{"compound": "Ir4LaB4", "space_group": "P4_2/n, No. 86", "method": "HSE06+SOC", "electrical conductivity per relaxation time σ/τ of the undoped material at room temperature [×10¹⁸ per Ω m s]": 120, "electrical conductivity per relaxation time σ/τ of the undoped material at 600 K [×10¹⁸ per Ω m s]": 110, "electrical conductivity per relaxation time σ/τ of the undoped material at 900 K [×10¹⁸ per Ω m s]": 110}
{"compound": "Ca3Ge2As4", "space_group": "P2_1/c, No. 14", "method": "hybrid DFT (HSE06)", "electrical conductivity per relaxation time σ/τ of the undoped material at 600 K [×10¹⁸ per Ω m s]": 4.1e-05, "electrical conductivity per relaxation time σ/τ of the undoped material at 900 K [×10¹⁸ per Ω m s]": 0.0038}
{"compound": "HfIn2S3", "space_group": "P2_1/m, No. 11", "method": "HSE06+SOC", "undoped electrical conductivity over relaxation time along the best-conducting direction at room temperature [×10¹⁸ per Ω m s]": 0.58, "undoped electrical conductivity over relaxation time along the best-conducting direction at 600 K [×10¹⁸ per Ω m s]": 3.8, "undoped electrical conductivity over relaxation time along the best-conducting direction at 900 K [×10¹⁸ per Ω m s]": 8.7, "undoped conductivity-to-relaxation-time ratio in the second most conductive principal direction at room temperature [×10¹⁸ per Ω m s]": 0.39, "undoped conductivity-to-relaxation-time ratio in the second most conductive principal direction at 600 K [×10¹⁸ per Ω m s]": 2.7, "undoped conductivity-to-relaxation-time ratio in the second most conductive principal direction at 900 K [×10¹⁸ per Ω m s]": 6.5}
{"compound": "Bi2Sb2S3", "space_group": "R-3m, No. 166", "method": "r2SCAN+SOC", "remark": "The undoped crystal's own electrons and holes change the coefficient by 10 μV/K or more up to 10¹⁸ per cm³ at 300 K, up to 10²⁰ at 600 K and up to 10²⁰ at 900 K, and the second set's often at heavier doping and lower temperature too. Those values, of which some even have their sign reversed, hang on the gap, and on giving electrons and holes the same relaxation time. r2SCAN usually makes a gap too narrow. HSE06 gives these bands a gap of 0.20 eV", "relaxation-time-normalized electrical conductivity of the undoped crystal parallel to the a axis at room temperature [×10¹⁸ per Ω m s]": 0.20, "relaxation-time-normalized electrical conductivity of the undoped crystal parallel to the a axis at 600 K [×10¹⁸ per Ω m s]": 2.5, "relaxation-time-normalized electrical conductivity of the undoped crystal parallel to the a axis at 900 K [×10¹⁸ per Ω m s]": 7.4, "intrinsic c-axis conductivity normalised by the relaxation time τ at room temperature [×10¹⁸ per Ω m s]": 0.13, "intrinsic c-axis conductivity normalised by the relaxation time τ at 600 K [×10¹⁸ per Ω m s]": 1.5, "intrinsic c-axis conductivity normalised by the relaxation time τ at 900 K [×10¹⁸ per Ω m s]": 4.4}